Calculated properties

CaSrAsBr (space group #160) by PET-MAD-S 1.6+D3(BJ) (machine-learned potential) → lowest optical phonon at the zone centre (negative if imaginary) 72.41 cm⁻¹, mean lattice thermal conductivity at 300 K 1.579 W/(m K), lattice thermal conductivity across the c axis at 300 K 1.752 W/(m K), lattice thermal conductivity along the c axis at 300 K 1.235 W/(m K), mean lattice thermal conductivity at 300 K with a single isotope of each element 1.592 W/(m K)
CF/WSe₂ van der Waals heterostructure by r2SCAN+rVV10 → binding energy 15.2 meV/Å², spacing 3.14 Å